Calculated properties

When Ru₂VGe [#225] is calculated with rev-vdW-DF2, the unit-cell volume is 215.4 Å³ and the number of formula units Z is 4.